1. Ba2WO5 in Pnma: a calculation of effective masses (r²SCAN on HSE06's structure, without spin-orbit coupling) electron DOS mass 4.62 m0, hole DOS mass 8.90 m0, avg. mh* 5.89 m0, minimum CB to CB+1 separation ΔE_min around the CBM 0.00 eV, lightest principal electron mass 0.58 m0, electron effective mass in the heaviest direction 24.96 m0